First-principles data

HSE06 predicts that rhombohedral SnCdLu6O12 in No. 146 has a cell volume (hexagonal axes) of 806.4 Å³ and a number of atoms in the cell of 60.
SevenNet-l3i5 (machine-learned potential) predicts that monoclinic ZnMg3Ge4O12 in No. 5 has a unit cell volume of 455.1 Å³, a number of formula units Z of 2 and a volume per atom of 11.38 Å³.